Calculated properties

When monoclinic AgAuPbO2 (space group C2/c) is calculated with DFT-PBEsol, the cell volume is 344.5 Å³ and the number of formula units Z is 4.

When orthorhombic Mn2FeCoNi8 (space group Fmmm) is calculated with MACE-MPA-0 (machine-learned potential) (remark: not the ground state), the volume of the conventional unit cell is 545.4 Å³, the number of formula units Z is 4 and the volume per atom is 11.36 Å³.

When AlGa3N2Sb2 (space group P3m1) is calculated with DFT (r2SCAN), the unit cell volume is 152.4 Å³, the number of formula units Z is 1 and the volume per atom is 19.05 Å³.

When tetragonal SnGeS4 (space group P-42c) is calculated with DFT-PBEsol, the unit cell volume (12 atoms) is 297.1 Å³.

When tetragonal BaNdCuO2(BO3) (space group P4bm) is calculated with DFT (r2SCAN), the conventional cell volume (Z = 2) is 228.6 Å³ and the volume per atom is 12.70 Å³.

We ran DFT (r2SCAN) on monoclinic Na4TcN3 (space group Cc) and found that its conventional cell volume (Z = 4) is 518.7 Å³.

We ran DFT (r2SCAN) on tetragonal SrNd2Cu2O6 (space group I4/mmm) and found that its volume of the conventional unit cell is 284.7 Å³, its number of formula units Z is 2 and its volume per atom is 12.94 Å³.

We ran PBEsol+D3(BJ) on monoclinic In2SeS (space group P21/m) and found that its unit-cell volume is 180.6 Å³, its number of formula units Z is 2 and its volume per atom is 22.57 Å³.